## Sc3NiIr2Al3 (P-62m)
r²SCAN results
C11: 164 GPa
C12: 125 GPa
C13: 128 GPa
C33: 150 GPa
C44: 71.0 GPa

## ZrTi2Ni2Pd2As4 (Pm)
r²SCAN results
C44: 68.5 GPa
C55: 63.5 GPa
C66: 71.1 GPa
C15: -3.1 GPa
C25: 2.1 GPa
C35: -8.4 GPa

## KAuSe2 (P4/mbm)
r2SCAN+rVV10 results
C11: 37.6 GPa
C12: 16.7 GPa
C13: 15.9 GPa
C33: 103 GPa
C44: 10.4 GPa
C66: 14.2 GPa

## TiCuGaSi (P4/nmm)
r²SCAN results
C11: 229 GPa
C12: 101 GPa
C13: 78.0 GPa
C33: 193 GPa
C44: 88.1 GPa
C66: 119 GPa

## Pd₂Au₃Sn₈ intermetallic (P2/m, no. 10)
r²SCAN results
C11: 120 GPa
C12: 71.1 GPa
C13: 50.1 GPa
C22: 81.3 GPa
C23: 67.1 GPa
C33: 137 GPa

## palladium tin arsenide Pd₈SnAs₂ (P1̄, no. 2)
r²SCAN results
C44: 48.3 GPa
C55: 43.7 GPa
C66: 45.2 GPa
C14: -2.9 GPa
C15: -11.0 GPa
C16: -5.1 GPa

## FeRh2Pt8 (C2/m)
r²SCAN results
C46: 2.2 GPa

## BaPd₂Ga₃ intermetallic (Cmcm, no. 63)
r²SCAN results
C44: 40.2 GPa
C55: 25.2 GPa
C66: 37.3 GPa

## nickel germanide Ni₂Ge (Pmmn, no. 59)
r²SCAN results
C44: 50.9 GPa
C55: 63.1 GPa
C66: 84.2 GPa

## nickel gallium antimonide Ni₅GaSb (P4/mmm, no. 123)
r²SCAN results
C11: 216 GPa
C12: 120 GPa
C13: 159 GPa
C33: 233 GPa
C44: 102 GPa
C66: 88.4 GPa

## C₂H₈CaO₆P₂ (C2/c, no. 15)
r2SCAN+rVV10 results
C11: 24.9 GPa
C12: 10.3 GPa
C13: 11.8 GPa
C22: 36.3 GPa
C23: 26.8 GPa
C33: 56.5 GPa

## Tl₂MnAs₂S₅ (Cmce, no. 64)
r²SCAN results
C44: 10.4 GPa
C55: 13.3 GPa
C66: 17.3 GPa

## silver copper gallium fluoride AgCuGaF₆ (C2/c, no. 15)
r²SCAN results
C44: 15.3 GPa
C55: 14.8 GPa
C66: 19.4 GPa
C15: 4.2 GPa
C25: -9.8 GPa
C35: -1.1 GPa

## Zr₆OS (R3̄, no. 148)
r²SCAN results
C15: 13.7 GPa

## HfZrCoIr intermetallic (F4̄3m, no. 216)
r²SCAN results
C11: 273 GPa
C12: 129 GPa
C44: 75.0 GPa

## C₁₂H₈CdI₂N₂ (C2/c, no. 15)
r2SCAN+rVV10 results
C44: 3.7 GPa
C55: 8.0 GPa
C66: 1.0 GPa
C15: 2.1 GPa
C25: 2.2 GPa
C35: 2.2 GPa